Calculated properties

r²SCAN gives trigonal GaTiO3 [#147] a conventional cell volume of 134.1 Å³, a number of atoms in the cell of 10 and a volume per atom of 13.41 Å³.
PET-OMat-S (machine-learned potential) gives Sc7AlN8 [P2/m] a volume of the conventional unit cell of 178.9 Å³ and a number of formula units Z of 1.
r²SCAN gives tetragonal Rb2WClI5 [#107] a unit-cell volume of 712.5 Å³ and a number of atoms in the cell of 18.
r²SCAN predicts that rhombohedral Hg2SeTe [#160] has a cell volume V (hexagonal axes) of 391.1 Å³, a number of formula units Z of 3 and a volume per atom of 32.59 Å³.